Calculated properties

| Crystal | Symmetry | Method | γ [mJ/(mol K²)] |
|---|---|---|---|
| Ti2WHfSi4 | #25 | PBEsol+DMFT | 11.128 |